r2SCAN predicts that CsKYTaO5 (P4/n) has a magnetic moment per formula unit of 0.00 μB.
r2SCAN gives barium gadolinium magnesium oxide (BaGd2MgO5) (Immm) a net magnetic moment of 0.00 μB per formula unit.
PBEsol gives HFeO2 (Cmcm) (remark: other calculations of this phase find no net moment) a net magnetic moment of 1.00 μB/formula unit.
r2SCAN+rVV10 predicts that the Cr-Fe-Ni compound CrFe4Ni (F-43m) (remark: another spin order may be lower) has a total spin moment per formula unit of 15.26 μB.
r2SCAN predicts that the Mn-Cu-Fe-Al compound MnCuFe3Al3 (Imm2) (remark: doubtful: it relaxed to a cell whose proportions differ from the given one's by over 8%; another spin order may be lower) has a magnetic moment of 6.24 μB/formula unit.
r2SCAN gives chromium titanium zirconium nitride (CrTiZrN3) (Imm2) (remark: another spin order may be lower) a magnetic moment per formula unit of 2.28 μB.
r2SCAN gives praseodymium yttrium vanadium oxide (PrY7V8O32) (I-4) (remark: 4f moments left out) a total magnetization of 0.00 μB per formula unit.
r2SCAN gives MgCr3N4 (Cmmm) a total magnetic moment per formula unit of 0.00 μB.
r2SCAN predicts that the Gd-Zn compound GdZn3 (Cmcm) has a total magnetic moment of 7.54 μB/formula unit.
r2SCAN gives zirconium oxide (ZrO2) (Pbcn) a net moment m per formula unit of 0.00 μ_B.
optPBE-vdW predicts that lanthanum iron silicide (LaFe2Si) (R-3m) (remark: other calculations of this phase find no net moment) has a magnetic moment per formula unit of 2.64 μB.
r2SCAN gives rhodium cadmium boride (Rh2Cd2B) (Cmcm) a net magnetic moment of 0.00 μB per formula unit.
r2SCAN gives the Ti-Cr-W-Al compound Ti4CrWAl4 (P4/m) (remark: another spin order may be lower) a net magnetic moment of 3.06 μB/formula unit.
r2SCAN predicts that sodium iron oxide (NaFe11O17) (Cm) (remark: another spin order may be lower) has a net moment of 5.02 μB/formula unit.
r2SCAN predicts that radium neodymium bismuth oxide (Ra2NdBiO6) (C2/m) (remark: 4f moments left out) has a net moment per formula unit of 0.00 μB.
r2SCAN gives the Hg-In compound HgIn (I4_1md) a net moment per formula unit of 0.00 μB.
PBE predicts that Ba2AuBi2 (Imm2) has a total spin moment of 0.00 μB per formula unit.
r2SCAN predicts that the Y-Pd-Ag-In compound Y3PdAg2In3 (P-6m2) has a total spin moment of 0.00 μB per formula unit.
r2SCAN+U gives FeF2 (Pbcn) a total magnetic moment of 0.00 μB per formula unit.
r2SCAN predicts that lithium iridium telluride (LiIrTe2) (P-3m1) has a total magnetic moment per formula unit of 0.00 μB.
TM predicts that AgLiMnAsTe4 (I-4) (remark: another spin order may be lower) has a magnetic moment of 4.02 μB per formula unit.
r2SCAN gives lanthanum zirconium oxide (La2Zr2O7) (C2/m) a magnetic moment of 0.00 μB/formula unit.
r2SCAN+U+rVV10 gives titanium vanadium oxide (Ti3VO6) (C2) (remark: the magnetic order is undecided) a magnetic moment per formula unit of 0.00 μB.
PBE predicts that SrB2O4 (C2/c) has a magnetic moment per formula unit of 0.00 μB.
PBEsol predicts that iron nickel boride (Fe3NiB4) (Pmn2_1) (remark: another spin order may be lower) has a total magnetic moment of 2.36 μB per formula unit.
r2SCAN+U+rVV10 predicts that plutonium vanadium bromide (PuVBr6) (C2/m) has a total spin moment of 7.00 μB per formula unit.
r2SCAN predicts that niobium carbide (Nb3C2) (Fddd) has a magnetic moment of 0.00 μB/formula unit.
PBEsol predicts that CsY30N30 (Fmmm) has a total spin moment of 0.00 μB/formula unit.
HISS gives vanadium tin oxide (VSnO4) (Cmmm) a net magnetic moment of 1.00 μB/formula unit.
rev-vdW-DF2 predicts that thallium iridium iodide (TlIrI6) (R-3) has a net magnetic moment of 0.00 μB per formula unit.
HSE06 gives lithium copper aluminum selenide (LiCuAl2Se4) (Pc) a net magnetic moment of 0.00 μB per formula unit.
r2SCAN predicts that LiSc2Mg8 (C2/m) has a net magnetic moment of 0.00 μB per formula unit.